Calculated properties

| Formula | Symmetry | Theory | Result |
|---|---|---|---|
| Ba₂TaSnO₆ | P4/mmm, no. 123 | r²SCAN | unit cell volume 150.7 Å³; number of atoms in the cell 10 |
| Ge(CH₅PO₃N₂)₃(HPO₃)(NH₂)₂ | P1, no. 1 | HSE06+D3 | unit cell volume (48 atoms) 467.5 Å³ |
| Ni₅Co₅Cu | Cm, no. 8 | GGA-PBEsol | unit cell volume (Z = 2) 230.4 Å³ |
| Ta₂NbN₃ | P-62m, no. 189 | PET-MAD-S 1.6 (machine-learned potential) | unit cell volume (6 atoms) 68.51 Å³ |
| NaLiO | P6₃/mmc, no. 194 | GGA-PBE | unit cell volume 65.64 Å³; number of atoms in the cell 6; volume per atom 10.94 Å³ |
| thio-LISICON Li₄GeS₄ | - | r²SCAN+D3 | unit cell volume 652.3 Å³; number of formula units Z 4; volume per atom 18.12 Å³ |
| CaGaSiH | P3m1 | GGA-PBE | volume of the conventional unit cell 69.22 Å³; number of formula units Z 1 |
| Ti₄In₃ | P6/mmm, no. 191 | WC | volume of the conventional unit cell 131.8 Å³; number of formula units Z 1; volume per atom 18.84 Å³ |